Calculated properties

Calculations on KGW (C2/c) (at 600 K) with r2SCAN yield a median free path (heat carriers) of 4.7 nm, a median speed (heat carriers) of 2.2 km/s and a median lifetime (heat carriers) of 2.3 ps.
With r2SCAN, we obtain for Y6Mg5Bi (Immm) a states at Fermi level with spin-orbit coupling of 0.69 per eV per atom.
Calculations on Pt9CrHf2 (P4/mmm) with r2SCAN yield an electrons per atom (filled shells, Hf 5d) of 2.9, a band centre from the Fermi level (filled shells, Hf 5d) of -3.95 eV, an electrons per atom (filled shells, Cr 3d) of 4.9, a band centre from the Fermi level (filled shells, Cr 3d) of -1.72 eV, an electrons per atom (filled shells, Pt 5d) of 8.9 and a band centre from the Fermi level (filled shells, Pt 5d) of -3.63 eV.
Calculations on Ba6TeSe5 (C2/m) (at 300 K) with r2SCAN+rVV10 yield a lattice thermal conductivity (a) of 5.0 W/(m K), a lattice thermal conductivity (b) of 4.4 W/(m K) and a lattice thermal conductivity (c) of 5.0 W/(m K).
Calculations on manganese substituting for tantalum in TaLaBa2O6 (R-3) (1 in 4) with HSE06 yield a calculated widest gap near the Fermi level of 3.331 eV, a calculated gap between filled and empty levels of 0.000 eV, a net spin moment of the cell of 2 μB and a largest spin moment on one atom of 3.136 μB.
Calculations on a copper monovacancy in SnBeCu2Se4 (I-4) (site 2a at 0 0 0) with HSE06 yield a transition level above valence band (0/-1) of 0.06 eV and a transition level below conduction band (0/-1) of 1.14 eV.
Calculations on MoTiS4 (R3m) (on the lattice of ZrMoS4) with r2SCAN+D3(BJ) yield a lowest optical phonon at the zone centre (negative if imaginary) of 28.17 cm⁻¹.
Calculations on NbTa2In2S6 (R32) with r2SCAN yield an electrons per atom (filled shells, In 5s) of 1.7, a band centre from the Fermi level (filled shells, In 5s) of -3.79 eV, an electrons per atom (filled shells, In 5p) of 1.1, an electrons per atom (filled shells, Ta 5d) of 3.9, an electrons per atom (filled shells, Nb 4d) of 4.1 and an electrons per atom (filled shells, S 3p) of 4.5.
With r2SCAN shifted to the HSE06 gap+SOC, we obtain for TiBi3Ag3S8 (R-3m) a refractive index at long wavelengths of 3.94, an electronic permittivity of 15.5, a refractive index at 589 nm of 4.04, a birefringence at long wavelengths of 0.760, a birefringence at 589 nm of 0.301 and an onset of direct absorption at 1 per μm of 1.16 eV.
Calculations on P2S3 (P21/c) with r2SCAN+rVV10 shifted to the HSE06 gap yield a refractive index at long wavelengths of 2.51, an electronic permittivity of 6.29, a refractive index at 589 nm of 2.66, a birefringence at long wavelengths of 0.366, a birefringence at 589 nm of 0.431 and a Abbe number of 13.
Calculations on PbAgPr(10-12) surface (P63mc) (top layer Ag, then Pb and 2 Pr) with r2SCAN yield a work function of 3.5 eV.
Calculations on PtPdRhMo (P4mm) with r2SCAN yield a reflectance (450 nm) of 68 %, a reflectance (550 nm) of 69 %, a reflectance (633 nm) of 69 % and a reflectance (650 nm) of 69 %.
With HSE06, we obtain for cadmium substituting for silicon in amorphous N40O20Si40 (mean over sites) (remark: this method missed its lab check in oxides; a learned potential made the glass) a vertical level above valence band (charge -1 to -2) of 2.61 eV and a vertical level below conduction band (charge -1 to -2) of 2.08 eV.
Calculations on Sc2CS (P63/mmc) with r2SCAN yield a lattice constant a of 3.448 Å, a lattice constant c of 11.93 Å, a density of 3.625 g/cm³, a mean distance to the nearest neighbour of 2.416 Å and a shortest distance between two atoms of 2.335 Å.
Calculations on PuNaSiS4 (P-1) with r2SCAN yield a sizes of spin moments (with spin-orbit coupling, Pu) of 4.57 μB and a net spin moment (with spin-orbit coupling) of 4.85 μB per formula unit.
Calculations on Co2ScB6 (Immm) with r2SCAN yield a mean Bader basin volume (Sc) of 9.8 Å³, a mean Bader basin volume (Co) of 9.0 Å³ and a mean Bader basin volume (B) of 7.9 Å³.